First-principles data

| Crystal | Symmetry | Theory | Remark | Result |
|---|---|---|---|---|
| Rb3Pt2Sc3S10 | Cm | r2SCAN+rVV10 | - | unit cell volume (Z = 2) 893.5 Å³ |
| PtTe | R-3m | revPBE | - | cell volume V (hexagonal axes) 296.8 Å³; number of atoms in the cell 12 |
| Bi$_{7}$Ge$_{8}$Te$_{20}$Zr | P3m1 | r2SCAN+D4 | - | unit cell volume (Z = 1) 1125 Å³; volume per atom 31.26 Å³ |
| MgAg2TiSe4 | I-4 | AM05 | - | cell volume (16 atoms) 408.6 Å³ |
| BiInS$_{2}$ | C2/c | PBEsol | - | unit-cell volume (16 atoms) 395.3 Å³ |
| GaTlBi2 | Ama2 | PET-OMAD-S (machine-learned potential) | - | volume of the conventional unit cell (Z = 8) 1139 Å³ |
| S$_{2}$W | P6$_{3}$/mmc | HSE06+D3 | - | unit-cell volume 100.5 Å³; number of atoms in the cell 6 |
| CdO$_{4}$Pb$_{2}$Zn | Imm2 | r2SCAN+rVV10 | - | volume of the conventional unit cell 285.0 Å³; number of atoms in the cell 16 |
| AgZn2InSe4 | Pm | SG4 | - | cell volume V 198.3 Å³; number of atoms in the cell 8; volume per atom 24.79 Å³ |
| CuNb | P4/mmm | PET-OMat-S (machine-learned potential) | - | volume of the unit cell 30.34 Å³; number of atoms in the cell 2; volume per atom 15.17 Å³ |
| HfMg$_{2}$O$_{6}$Zr | P4/mmm | SevenNet-0 (machine-learned potential) | - | unit cell volume 138.0 Å³; number of formula units Z 1 |
| Cu$_{4}$In | Imma | r2SCAN | - | unit-cell volume 268.7 Å³; number of atoms in the cell 20; volume per atom 13.44 Å³ |
| Sr2CaBN3 | P4/mmm | PBEsol | - | unit-cell volume (Z = 1) 113.4 Å³; volume per atom 16.20 Å³ |
| AgCl$_{8}$Pb$_{2}$Sr | P2/m | r2SCAN+rVV10 | - | unit cell volume (Z = 1) 354.7 Å³ |
| Ag$_{2}$LaRh | I4/mmm | r2SCAN | - | unit cell volume 159.4 Å³; number of atoms in the cell 8 |
| Mg3Ir4Ge | Im-3m | r2SCAN | - | unit-cell volume 228.0 Å³; number of formula units Z 2 |
| Bi$_{4}$C$_{6}$Cs$_{2}$Ta$_{2}$Zr$_{7}$ | P-3 | r2SCAN | - | unit cell volume (Z = 1) 468.3 Å³ |
| Cu$_{3}$O$_{5}$Zn$_{2}$ | P1 | r2SCAN | - | unit cell volume (Z = 8) 871.2 Å³ |
| AuIrS2 | P2/c | vdW-DF3-opt2 | - | volume of the unit cell 150.8 Å³; number of atoms in the cell 8 |
| N$_{4}$Nb$_{3}$V | P-6m2 | PBE | - | unit-cell volume (8 atoms) 83.20 Å³ |
| Fe$_{2}$Ir$_{7}$MnNi$_{2}$ | Cmm2 | HISS | doubtful | volume of the unit cell (Z = 4) 654.6 Å³ |
| Cr$_{2}$NiO$_{4}$ | Fd-3m | PBEsol | - | unit-cell volume 553.6 Å³; number of atoms in the cell 56 |
| antifluorite Li$_{2}$S | Fm-3m | PBE+D3(BJ) | - | volume of the unit cell (Z = 4) 176.1 Å³ |
| NiCu6Zn | P4/mmm | MACE-MPA-0 (machine-learned potential) | - | unit cell volume (Z = 1) 96.40 Å³; volume per atom 12.05 Å³ |